monoclinic C26H16O2 [P21/c] by rVV10 (remark: doubtful: the cell isn't fully relaxed) → unit cell volume (Z = 2) 844.2 Å³, volume per atom 9.594 Å³
orthorhombic Cs3SbOSe3 [Cmc21] by r2SCAN+rVV10 → unit-cell volume 1143 Å³, number of atoms in the cell 32